compound & symmetry & functional & result \\
\hline
rhombohedral Na$_3$Rb$_3$As$_2$ & R$\bar{3}$m & SevenNet-l3i5 (machine-learned potential) & unit cell volume (hexagonal axes) 929.5 Å³; number of atoms in the cell 24; volume per atom 38.73 Å³ \\
tetragonal Hf$_2$CN & P4/mmm & AM05 & unit cell volume 46.87 Å³; number of atoms in the cell 4; volume per atom 11.72 Å³ \\